Simulation summary

Compound  Space group  Case  Method  Result
SnCdTe2  No. 156  biaxially strained by +1.5% in the (0001) plane  rVV10  strain energy per atom 2.504 meV/atom; ⟨σ∥⟩ (tension positive) 0.691 GPa
Li2AlIrO4  No. 10  biaxially strained by -2% in the (100) plane  GGA-PBEsol  strain energy per atom 8.940 meV/atom; ⟨σ∥⟩ (tension positive) -8.188 GPa
B2 PdCu  No. 221  biaxially strained by -0.5% in the (111) plane  PET-OMAD-S (machine-learned potential)  strain energy per atom 0.699 meV/atom; ⟨σ∥⟩ (tension positive) -1.746 GPa
CsTiO6Cl  No. 149  biaxially strained by -2.4% in the (0001) plane  GGA-PBEsol  strain energy per atom 13.73 meV/atom; ⟨σ∥⟩ (tension positive) -6.189 GPa
YScAl2N4  No. 160  biaxially strained by -1.6% in the (10-10) plane  GGA-PBEsol  strain energy per atom 7.953 meV/atom; ⟨σ∥⟩ (tension positive) -7.575 GPa
CaGe2O5  No. 2  biaxially strained by -1.5% in the (001) plane  r²SCAN  strain energy per atom 4.885 meV/atom; ⟨σ∥⟩ (tension positive) -4.305 GPa
Ga4P2AsSb  No. 156  uniaxial [1-100] strain of +1%  r²SCAN  strain energy per atom 0.686 meV/atom; uniaxial stress (tension positive) 1.087 GPa
Ga3AlN4  P3m1  +2.4% biaxial strain in the (0001) plane  GGA-PBEsol  strain energy per atom 16.31 meV/atom; ⟨σ∥⟩ (tension positive) 9.501 GPa